compound	space group	theory	result
GaIr₂RhSc₄	R3̄m, #166	r2SCAN	conventional cell volume (hexagonal axes) 409.4 Å³; number of atoms in the cell 24; volume per atom 17.06 Å³
Cu₂YSrBaTlO₇	Pm, #6	r2SCAN	volume of the conventional unit cell 180.0 Å³; number of formula units Z 1
PdO₂	R3̄m, #166	r2SCAN+D3(BJ)	unit cell volume (hexagonal axes, 9 atoms) 103.5 Å³
Rb2Te	P4/nmm	HSE06	volume of the conventional unit cell 288.7 Å³; number of atoms in the cell 6
Pd13Ge2	P-1	r2SCAN+rVV10	cell volume V 220.8 Å³; number of atoms in the cell 15
Ba(OH)Cl·2H₂O	P4/nmm, #129	r2SCAN	cell volume (20 atoms) 235.8 Å³
CuFr₅O₂Te	P4/mmm, #123	PBEsol	unit-cell volume (9 atoms) 344.8 Å³
RuIr3	Pmmm	BEEF-vdW	volume of the conventional unit cell 57.79 Å³; number of formula units Z 1